Computed values

compound; space group; case; functional; result
Mg2Zn2S3Te; P3m1; at 2 GPa; SCAN; volume 22.4 Å³ per atom
Cd1 Hg3 S2 Te2; R3m; -1% strain applied along the [1-100] axis; hybrid DFT (HSE06); calculated band gap 0.00 eV
Ba4 Ga1 Nb1 O8; P21/c; -; DFT (r2SCAN); "quadrupole coupling size (Nb) 22.0 MHz; highest NQR line (Nb) 3.46 MHz"
Ge1 O6 Pd1 Rh1; P42nm; -; DFT (r2SCAN); "effective density of valence states at 300 K 2.1e+20 per cm³; distance to the next valence band of its spin 0.00 eV; distance to the valence top of the other spin 0.15 eV"